crystal & symmetry & case & theory & result \\
\hline
(010)-oriented AlBMo MAB phase surface & - & - & BEEF-vdW, on RPBE's structures & E_ads(H) from BEEF-vdW -0.66 eV; BEEF-vdW-computed energy of adsorption for CO -1.42 eV; ΔE_H* − ΔE_CO* (BEEF-vdW) 0.76 eV \\
(10-1)-oriented monoclinic NbS3Zr surface & #11 & slab: large & BEEF-vdW, on RPBE's structures & E_ads(H) from BEEF-vdW 0.43 eV; E_ads(N) from BEEF-vdW 0.44 eV; E_ads(H) − E_ads(N) (BEEF-vdW) 0.00 eV \\